Calculated properties

| formula | symmetry | system | functional | remark | result | measured |
|---|---|---|---|---|---|---|
| body-centered cubic Mo | - | - | RPBE | - | DOS near E_F (about ±0.4 eV) 0.633 states/eV per atom | - |
| Mn2O4H | P2_1/m, monoclinic | - | r²SCAN+rVV10 | - | maximum local magnetic moment 3.19 μ_B; saturation magnetization 0.18 T; energy of the lowest non-ferromagnetic order relative to the ferromagnetic state -30.7 meV per magnetic atom | - |
| BiHC2O6 | C2, monoclinic | - | HSE06 | - | calculated smallest direct gap 5.37 eV; density ρ 4.57 g/cm^3 | - |
| B2 CuY | - | - | PBEsol | doubtful | λ 0.379 | - |
| TaSiAs | P4/nmm, tetragonal | (1 0 0) surface plane, film 5.2 angstroms in thickness | PBEsol | - | mean nearest-neighbor separation 2.575 Å; film thickness measured between the outermost atomic centers 3.490 Å; closest atom–atom distance 2.466 Å | - |
| Hg2SrGeF6 | Fm-3m, cubic | - | r2SCAN | - | m_p* (large electron polaron) 0.970 m0; Fröhlich α_e 3.37; large electron polaron binding energy 110.6 meV; hole Fröhlich coupling constant α 9.00; average energy of the polar LO modes 31 meV; ε_∞ (polaron model input) 3.14 | - |
| AlCuPt | P3m1, trigonal | - | PBEsol | without LO-TO splitting | maximum zone-center phonon frequency (no LO-TO splitting) 349 cm-1 | - |
| Ca5Fe3O8 | F222 | - | r²SCAN+U | - | density ρ 4.14 g/cm^3; energy relative to competing phases 46 meV/atom | - |
| Co5Mg3O8 | P3m1, trigonal | - | MACE-MPA-0 (machine-learned potential) | not the ground state | elastic stiffness constant C44 48.78 GPa; isotropic Poisson ratio (VRH) 0.344; polycrystalline P-wave velocity 7.014 km/s; polycrystalline transverse sound velocity 3.424 km/s; Debye temperature from elastic wave velocities 495.8 K | - |
| MoSeS | C2/m, monoclinic | - | LDA | - | calculated minimum direct band gap 1.402 eV | - |
| HfCu2Br6 | C2/m, monoclinic | - | rev-vdW-DF2 | - | magnetic moment 0.00 μB/atom | - |
| AlSb2S4Br | C2/m, monoclinic | - | r²SCAN+D4 | - | formation energy -0.66 eV per atom | - |
| zinc-blende BP | - | - | HSE06 | - | ε(0) 8.4 | static permittivity = 11 (zincblende, 300 K) |
| Li2C2O4 | C2/m, monoclinic | - | HSE06 | - | calculated smallest direct gap 4.85 eV | - |
| OsZrP | P-62m, hexagonal | compare: mixture | PBEsol against the same mixture | - | E(compound) − E(competing-phase mixture) in PBEsol -22 meV/atom | - |
| TeBr2Cl2 | P2/c, monoclinic | gap: G0W0, wavelength: 589, thickness: 500 | r²SCAN+rVV10 with independent particles and G0W0's gap, where absorption reaches 1 per μm | by direct transitions alone, 0.03 eV above the indirect gap | photon energy at which the absorption coefficient reaches 1 μm⁻¹ 3.89 eV | - |
| CuLiS4 | P2_1/c, monoclinic | - | r2SCAN | - | formation energy -0.41 eV per atom | - |
| Zn2SSe | P3m1, trigonal | -1% biaxial strain parallel to (0001) | PBEsol | - | G_VRH 30.72 GPa; Hill Young's modulus E_H 81.20 GPa; elastic stiffness constant C11 119.7 GPa; elastic stiffness constant C12 59.09 GPa; elastic stiffness constant C13 45.54 GPa | - |
| Ta3VN4 | P-6m2, hexagonal | - | r2SCAN | without LO-TO splitting | maximum zone-center phonon frequency (no LO-TO splitting) 652 cm-1 | - |
| BaRaTe2 | R-3m, rhombohedral | - | r²SCAN+rVV10 | - | density ρ 5.70 g/cm^3; energy relative to competing phases 2 meV/atom; cohesive energy E_c 4.28 eV per atom | - |
| TaBa2TlO6 | Fm-3m, cubic | - | r2SCAN | - | magnetic moment 0.00 μB/atom | - |
| PdP4S5 | P2_1/m, monoclinic | - | r²SCAN+rVV10 | - | atomic volume 23.0 Å³ per atom | - |
| RuKO3 | R-3, rhombohedral | transition: Néel | r²SCAN fit to orders, mean field | - | mean-field Néel temperature T_N from energy mapping 1111 K | - |
| V3Ti2C3N2 | I4/mmm, tetragonal | - | r2SCAN | - | atomic volume 9.2 Å³ per atom | - |